Computed values

Compound & Symmetry & System & Method & Remark & Result \\
\hline
K5Co7O12 & P1 & - & r2SCAN+U & - & mass density 3.78 g/cm³ \\
MgHg2Te3 & Cmc2_1, #36 & at 300 K & r2SCAN+rVV10 & - & frequency below which phonons contribute 50% of κL 16 cm-1; frequency below which phonons contribute 90% of κL 69 cm-1 \\
TaNiAu & C2/m, #12 & - & DFT-r2SCAN & - & per-atom electron population of the occupied Ta(5d) states 4.1; centroid of the occupied Ta 5d PDOS (EF = 0) -3.03 eV; per-atom electron population of the occupied Ni(3d) states 8.8; centroid of the occupied Ni 3d PDOS (EF = 0) -2.36 eV; per-atom electron population of the occupied Au(5d) states 9.5; centroid of the occupied Au 5d PDOS (EF = 0) -5.71 eV \\
CaS3O10 & P2_1/c, #14 & - & DFT-r2SCAN & - & bulk/shear modulus ratio 1.60; longitudinal sound velocity vL 4.73 km/s; transverse sound velocity 2.76 km/s; mean acoustic wave velocity 3.06 km/s; Debye temperature TD 381 K; minimum lattice thermal conductivity κ_min 0.99 W/m-K \\
Ba3AlN3 & P6_3/m, #176 & elements: metals & DFT-HSE06 & - & lowest antisite pair formation energy 3.26 eV \\
Ba2P7Br & P2_1/m, #11 & conduction electrons & r2SCAN + SOC & - & peak relaxation-time-normalized power factor at 300 K 8.1 ×10¹⁰ W/(m K² s); peak relaxation-time-normalized power factor at 600 K 22 ×10¹⁰ W/(m K² s); peak relaxation-time-normalized power factor at 900 K 31 ×10¹⁰ W/(m K² s) \\
2H-tungsten(IV) selenide & - & substitutional Ge impurity at the Se site, in the growth that favours it most & r2SCAN+rVV10 with HSE06 band edges & - & energy of defect formation with the Fermi level at the gap centre 1.92 eV \\
Pd4InGaAl4 & C2/m, #12 & - & MS-PBEl & - & electronic DOS in a window of about ±0.2 eV centered on the Fermi energy 0.252 states/eV per atom \\
Na5CoO2S & P4/mmm, #123 & - & DFT-r2SCAN & - & per-atom electron population of the occupied Co(3d) states 7.5; VBM-referenced center of mass of the occupied Co 3d partial DOS -1.79 eV; per-atom electron population of the occupied O(2p) states 5.3; VBM-referenced center of mass of the occupied O 2p partial DOS -4.12 eV; per-atom electron population of the occupied S(3p) states 5.4; VBM-referenced center of mass of the occupied S 3p partial DOS -2.47 eV \\
KBa3Sr4Ir4Ta4O24 & P-42m, #111 & - & DFT-r2SCAN & - & shear modulus G 91 GPa; Young's modulus (Y) 237 GPa \\
Sr2CuRhO6 & I4/m & - & DFT-r2SCAN & - & electric field gradient (EFG) Vzz at strontium nuclei -5.12 ×10²¹ V/m²; η of the EFG at Sr 0.00; Sr NQCC (absolute value) 37.8 MHz; highest-frequency Sr NQR line 6.30 MHz; electric field gradient (EFG) Vzz at copper nuclei -4.64 ×10²¹ V/m²; η of the EFG at Cu 0.00 \\
Ba4SrTa3O12 & Im-3m, #229 & - & DFT-r2SCAN & - & intraband plasma frequency 2.07 eV; root mean square (RMS) electron velocity on the Fermi surface 2.87 ×10⁵ m/s; resistivity–mean free path product (ρλ) 35.0 ×10⁻¹⁶ Ω m² \\
YPt3Al9 & R32, #155 & - & DFT-r2SCAN & - & ε2^inter(0.5 eV) 18; ε2^inter(0.75 eV) 15; ε2^inter(1 eV) 11; ε2^inter(1.25 eV) 12; ε2^inter(1.5 eV) 14; ε2^inter(2 eV) 20 \\
As4Te3 & R-3m, #166 & - & HSEsol & - & calculated bandgap energy 0.0 eV \\
CAl4Cl6O & R3m, #160 & - & DFT-HSE06 & - & calculated Eg (direct) 3.369 eV \\
P63/mmc TaS2(0001) on P63/mmc Ru(0001) & - & - & r2SCAN+rVV10 & - & work of separation (WoS) 2.30 J m⁻²; shortest interfacial contact distance 2.34 angstrom; ΔΦ (film relative to the substrate) 0.923 eV \\
GeS2 & I-4 & (100) surface & r2SCAN+rVV10 & - & E_surf 0.4 J m⁻² \\
Zn2GeSiN4 & I-4 & -3% biaxial strain in the (001) plane & DFT-r2SCAN & - & relative change in the (001) interplanar spacing 3.289 % \\
ZrOSe & P2_13, #198 & at 300 K & DFT-r2SCAN & - & median mean free path of heat-carrying phonons 49 nm; κ-weighted median phonon speed 2.7 km/s; κ-weighted median phonon relaxation time 13 ps \\
Ba2(CN2)Cl2 & C2/m, #12 & at 300 K & r2SCAN+rVV10 & - & frequency below which phonons contribute 50% of κL 45 cm-1; frequency below which phonons contribute 90% of κL 102 cm-1 \\
T1-pentamolybdenum trisilicide & - & dilute solid solution of germanium & DFT-r2SCAN & it replaces Si; with a chemical potential of -0.75 eV for the replaced atom & enthalpy of solution from the pure element 0.00 eV \\
Pd3Cu2Ga4 & C2/m & - & DFT-r2SCAN & - & ε2^inter(3 eV) 11; ε2^inter(5 eV) 7.6 \\
dizinc titanate & P4_322, #95 & hole-type charge carriers & r2SCAN + SOC & - & S (600 K, doping 1e+18 cm⁻³) 791 uV/K; S (600 K, doping 1e+19 cm⁻³) 593 uV/K; S (600 K, doping 1e+20 cm⁻³) 394 uV/K; S (600 K, doping 1e+21 cm⁻³) 198 uV/K \\
Bi2Pt2O7 & Fd-3m & - & DFT-r2SCAN & - & hydrostatic pressure coefficient of the energy gap 4.7 meV/GPa; calculated band gap volume deformation potential -0.94 eV; calculated direct band gap deformation potential ∂Eg,dir/∂ln V -1.08 eV; bulk modulus 199 GPa \\